{"formula": "Ni6BP2", "sg": "P-62m, #189", "xc": "r2SCAN", "ρa(300 K) [uOhm cm]": 10, "c-axis resistivity at 300 K [uOhm cm]": 17}
{"formula": "InNi4", "sg": "Imma, #74", "xc": "PBEsol+DMFT", "calculated bandgap [eV]": 0.00}
{"formula": "CrRbSe2", "sg": "R3m, #160", "case": "300 K", "xc": "r2SCAN", "frequency below which phonons contribute 50% of κL [1/cm]": 61, "frequency below which phonons contribute 90% of κL [1/cm]": 130}
{"formula": "stannite ZnCu2GeTe4", "case": "rhenium on the germanium site (Re_Ge), substituted fraction x = 1/5", "xc": "r2SCAN+D3(BJ)-ATM", "ΔE_sub [eV]": 2.30}